First-principles data

formula & space group & case & method & result \\
\hline
CsB3S5 & P1 & +1.5% uniaxial strain along [100] & HSE06 & volume 24 Å3/atom \\
ZrSn2SiO8 & Cmm2 & - & r2SCAN & theoretical density 6.013 g/cm^3; ⟨d$_{NN}$⟩ 1.908 Å; a 6.563 Å; b-axis lattice constant 6.593 Å; unit-cell edge length c 6.187 Å; average distance from the Zr site to its 6 nearest neighbors 2.083 Å \\
cubic CdZn$_7$Se$_8$ & #216 & point defect H$_\text{i}$ & r²SCAN with HSE06 band edges & (−/+) level relative to the valence band maximum 1.54 eV; (−/+) level's depth below the conduction band minimum 0.67 eV \\
monoclinic NaLi$_2$PdF$_8$ & #10 & - & HSE06 & calculated electronic band gap 3.3 eV \\